Calculated properties

Crystal; Space group; Method; Result
orthorhombic LuAlO3; Pmc21; PET-OMat-S (machine-learned potential); unit cell volume (Z = 2) 109.0 Å³
rhombohedral Rb12BaY13SbS25; R3; r2SCAN; "volume of the conventional unit cell (hexagonal axes) 4318 Å³; number of formula units Z 3; volume per atom 27.68 Å³"
monoclinic Ba2Cu2Cd2Te5; C2/m; GAM; conventional cell volume (Z = 2) 782.3 Å³
monoclinic Se; C2; PBEsol; "volume of the unit cell 143.3 Å³; number of atoms in the cell 6"